DFT results

Ba2HfTe5Zn in Cmc2_1 was studied in r2SCAN+SOC, where its spin splitting of the valence band equals 7 meV, its VB spin-splitting coefficient α equals 0.36 eV Å, its conduction band spin-splitting energy equals 0.00 meV and its linear spin-splitting coefficient of the conduction band equals 0.15 eV Å. Within r2SCAN+SOC, IrO9P3 in Cc is found to have a spin splitting of the valence band of 5 meV, a conduction band spin-splitting energy of 12 meV and a linear spin-splitting coefficient of the conduction band of 0.15 eV Å. Within r2SCAN+SOC, C16H6O8Zn2 in C2/c is found to have a spin splitting of the valence band of 0.00 meV, a VB spin-splitting coefficient α of 0.00 eV Å, a conduction band spin-splitting energy of 0.00 meV and a linear spin-splitting coefficient of the conduction band of 0.00 eV Å. Within r2SCAN+SOC, In2SeTe2 in I4_1md is found to have a spin splitting of the valence band of 0.00 meV, a VB spin-splitting coefficient α of 0.05 eV Å, a conduction band spin-splitting energy of 10 meV and a linear spin-splitting coefficient of the conduction band of 0.41 eV Å. C12H12O4 in P2_1 was studied in r2SCAN+SOC, where its spin splitting of the valence band equals 0.00 meV and its conduction band spin-splitting energy equals 0.00 meV. Within r2SCAN+SOC, BBaS4Sc in P2_1/m is found to have a spin splitting of the valence band of 0.00 meV, a VB spin-splitting coefficient α of 0.00 eV Å, a conduction band spin-splitting energy of 0.00 meV and a linear spin-splitting coefficient of the conduction band of 0.00 eV Å. Within r2SCAN+SOC, C11H17Cl3O4 in P21 is found to have a spin splitting of the valence band of 0.00 meV and a conduction band spin-splitting energy of 1 meV. Al2Ca2Hf2O9 in Pbcn was studied in r2SCAN+SOC, where its spin splitting of the valence band equals 0.00 meV, its VB spin-splitting coefficient α equals 0.00 eV Å, its conduction band spin-splitting energy equals 0.00 meV and its linear spin-splitting coefficient of the conduction band equals 0.00 eV Å. Within r2SCAN+SOC, Ba5O2Sb2 in C2/m is found to have a spin splitting of the valence band of 0.00 meV, a VB spin-splitting coefficient α of 0.00 eV Å, a conduction band spin-splitting energy of 0.00 meV and a linear spin-splitting coefficient of the conduction band of 0.00 eV Å. AgF6Mg2Rb in P4/mmm was studied in r2SCAN+SOC, where its spin splitting of the valence band equals 0.00 meV, its VB spin-splitting coefficient α equals 0.00 eV Å, its conduction band spin-splitting energy equals 0.00 meV and its linear spin-splitting coefficient of the conduction band equals 0.00 eV Å. NbHSeS in R3m was studied in r2SCAN+SOC, where its spin splitting of the valence band equals 93 meV and its conduction band spin-splitting energy equals 26 meV. BaCdRb2Sb2 in Pmc2_1 was studied in r2SCAN+SOC, where its spin splitting of the valence band equals 0.00 meV, its VB spin-splitting coefficient α equals 0.15 eV Å, its conduction band spin-splitting energy equals 0.00 meV and its linear spin-splitting coefficient of the conduction band equals 0.07 eV Å.